Simulation summary

GGA-PBE gives CoF$_{2}$ (P4$_{2}$/mnm, tetragonal) a volume of the conventional unit cell (Z = 2) of 72.21 Å³.
GGA-PBEsol gives La$_{2}$PdGe$_{2}$ (I4$_{1}$/amd, tetragonal) a volume of the conventional unit cell of 956.4 Å³ and a number of atoms in the cell of 40.
DFT-LDA gives LiScAs2O7 (C2) a volume of the conventional unit cell (22 atoms) of 265.5 Å³.
r2SCAN meta-GGA gives CaCuMgVSe$_{4}$ (P2$_{1}$/m, monoclinic) a volume of the conventional unit cell of 679.0 Å³, a number of atoms in the cell of 32 and a volume per atom of 21.22 Å³.